First-principles data

We ran PBEsol+D3(BJ) on BiCu₃S₄ [P-43m, #215] and found that its average DOS within approximately ±0.2 eV of the Fermi level is 0.635 states/eV per atom.
When holes in BaCaGeO4 [P21/m] is calculated with HSE06 + SOC, the thermoelectric power (TEP) at 300 K with doping of 1e+18 per cubic centimetre is 710 uV/K, the thermoelectric power (TEP) at 300 K with doping of 1e+19 per cubic centimetre is 511 uV/K, the thermoelectric power (TEP) at 300 K with doping of 1e+20 per cubic centimetre is 313 uV/K and the thermoelectric power (TEP) at 300 K with doping of 1e+21 per cubic centimetre is 115 uV/K.
When the P4/nmm PbBrF(001)/P6₃/m Si₃N₄(10-10) interface is calculated with r2SCAN+rVV10 with HSE06 band edges, the Ev(film) - Ev(substrate) is -1.32 eV.
We ran r2SCAN + SOC on LaRh2Cu4 [I4/mmm] and found that its orbital moment per La atom (M ∥ a) is -0.001 Bohr magnetons.